Simulation summary

1. MgMn3N [#221]: r2SCAN meta-GGA cell volume (5 atoms) 64.95 Å³
2. GdFe2Sb2 [#139]: PET-OMat-S (machine-learned potential) (remark: doubtful: it relaxed to a cell whose proportions differ from the given one's by over 8%) conventional cell volume 208.5 Å³, number of atoms in the cell 10
3. D022 VNi3: PET-OMat-S (machine-learned potential) volume of the conventional unit cell (8 atoms) 89.32 Å³, volume per atom 11.16 Å³
4. Hg2Zn4S3Se3 [#156]: GGA-PBEsol unit cell volume 273.9 Å³, number of formula units Z 1
5. wurtzite BeSe: r2SCAN meta-GGA unit cell volume (4 atoms) 69.07 Å³
6. Mn3Si [#221]: r2SCAN meta-GGA unit cell volume (4 atoms) 49.20 Å³
7. hcp Sc: HSE06+D3 cell volume 47.20 Å³, number of atoms in the cell 2
8. V8N [#225]: GGA-PBEsol volume of the conventional unit cell 449.0 Å³, number of atoms in the cell 36, volume per atom 12.47 Å³